Calculated properties

titanium nitride (100)/lithium peroxide (10-10) interface | r²SCAN+rVV10 (remark: this method failed a lab check: work of separation) | ideal work of separation: 3.92 J/m2
Al0.75Ga0.25N/Al0.25Ga0.75N on AlN(0001) | HSE06 + SOC | conduction band offset of Al0.25Ga0.75N with respect to Al0.75Ga0.25N: -0.668 eV | calculated Eg(Al0.75Ga0.25N): 5.04 eV | calculated Eg(Al0.25Ga0.75N): 3.86 eV
Au(HF2)F4 (space group C2) | r²SCAN+rVV10 | EFG tensor eigenvalue Vzz for H: 0.73 ×10²¹ V/m² | H-site field-gradient asymmetry parameter: 0.11 | modulus of the hydrogen nuclear quadrupole coupling e²Qq/h: 0.051 MHz | frequency of the uppermost H NQR line: 0.039 MHz
Y3Rh9Sn3Si2 (space group P-62m, no. 189) | HSE06 + SOC | thermopower S (undoped, a direction, 300 K): 6 μV/K | thermopower S (undoped, a direction, 600 K): 5 μV/K | thermopower S (undoped, a direction, 900 K): 6 μV/K | thermopower S (undoped, c direction, 300 K): -8 μV/K | thermopower S (undoped, c direction, 600 K): -13 μV/K | thermopower S (undoped, c direction, 900 K): -16 μV/K
Zr4RhPt (space group Cmmm) | r2SCAN meta-GGA | average Bader charge of Rh: -1.60 e | average Bader charge of Pt: -1.93 e
Ca6TaO8 (space group Fm-3m, no. 225) | r2SCAN meta-GGA | magnetic polarization J: 0.013 T | spin polarisation P(EF): 19 %
KCe2Ag3S6 (space group C2/m) | r²SCAN+rVV10 shifted to the HSE06 gap | static refractive index n(0): 2.85 | electronic contribution to the dielectric constant: 8.14 | index of refraction n for 589 nm light: 2.89 | long-wavelength birefringence: 0.456 | birefringence at 589 nm: 0.945 | photon energy hν at the 1 per micron onset of direct absorption: 1.55 eV
Co2HfO6 (space group P-31m, no. 162), double counting: fixed, bands: pbesol, kelvin: 600 | PBEsol+DMFT at 600 K with a fixed double counting, paramagnetic | energy gap from paramagnetic DMFT: 0.0 eV | correlation-induced mass enhancement calculated with DMFT: 2.38 | coefficient of the T-linear electronic heat capacity per formula unit in DMFT: 62.7 mJ/(mol K²) | max. long-lived local moment mz (DMFT, PM phase): 0.77 μB | maximum instantaneous local moment along a single axis (DMFT): 1.51 μB
LiSr2OsO6 (space group Fm-3m, no. 225) | r2SCAN meta-GGA | Fermi-level DOS including spin-orbit effects: 0.33 per eV per atom
CoRh2Ga3 (space group P4/mmm, no. 123) | r2SCAN meta-GGA | interband ε2 at 3 eV: 12 | interband ε2 at 5 eV: 6.1
CsLuNb6Cl18 (space group P-31c) | r2SCAN meta-GGA | average Bader charge of Cs: 0.92 e | average Bader charge of Lu: 2.16 e | average Bader charge of Nb: 1.39 e | average Bader charge of Cl: -0.64 e
PbSnSeTe (space group P2/m, no. 10) | r2SCAN meta-GGA | a: 7.684 Å | unit cell dimension b: 4.435 Å | cell length c: 7.694 Å | mass density: 7.150 g/cc | mean distance to the closest neighbouring atom: 3.101 Å | β (conventional cell): 109.4 degrees
Ca2Co2Ni15 (space group R-3m, no. 166) | r2SCAN meta-GGA | PDOS(EF) of calcium 3d orbitals per eV per atom of Ca: 0.15 | PDOS(EF) of cobalt 3d orbitals per eV per atom of Co: 1.12 | PDOS(EF) of nickel 3d orbitals per eV per atom of Ni: 0.87
Ba2CuAl (space group Amm2) | r2SCAN meta-GGA | interband ε2 at 3 eV: 8.4 | interband ε2 at 5 eV: 2.8
Ca2Ag5Zn5 (space group Cmmm), neutral Zn vacancy | r²SCAN+rVV10 | total magnetic moment change ΔM upon vacancy formation: 0.00 μB
A15 V3Pt, -1.5% [110] uniaxial strain | WC | mean density of states in a window of roughly ±0.2 eV centred on EF: 1.436 states/eV per atom
BaSr3Ni4Si4 (space group I4mm, no. 107) | N12 | mean atomic volume: 23.2 Å3/atom
Ba6Te2Se3S (space group C2/m) | r²SCAN+rVV10 | splitting of the top two valence bands: 0.02 eV
BaPtRuO6 (space group P312, no. 149) | r2SCAN meta-GGA | dNN(Ru–O): 1.93 Å | dNN(Pt–O): 1.98 Å | dNN(Ba–O): 2.67 Å
PdSc2NpO8 (space group Cmmm, no. 65) | r2SCAN meta-GGA | electron band mass: 1.40 m₀
V2WO8 (space group Cm, no. 8) | r²SCAN + SOC | largest principal value of the undoped σ/τ tensor at 900 K: 0.0011 ×10¹⁸ per Ω m s | undoped electrical conductivity over relaxation time along the second principal axis at 900 K: 0.00048 ×10¹⁸ per Ω m s | undoped σ/τ along the least conducting axis at 900 K: 0.00015 ×10¹⁸ per Ω m s
Pt4Ni3 (space group R3) | N12 | mean density of states in a window of roughly ±0.4 eV centred on EF: 1.528 states/eV per atom | electron spin polarization in an energy window around EF: -37.29 % | highest spin magnetic moment among all atomic sites: 0.674 μB
RbZn2(SeO3)2(OH) (space group P-1, no. 2) | r²SCAN shifted to the HSE06 gap | photon energy hν at the 1 per micron onset of direct absorption: 5.97 eV | calculated absorption threshold measured from the band-gap energy: 0.15 eV | photon energy hν at the 10 per micron onset of direct absorption: 6.12 eV | absorption coefficient at 589 nm from direct transitions: 0.00 per μm | ideal solar cell efficiency η (thickness L = 0.5 μm, direct absorption): 0.0 %
Sr2GaO3Br (space group P4/nmm, no. 129) | r²SCAN+rVV10 | splitting of the top two valence bands: 0.00 eV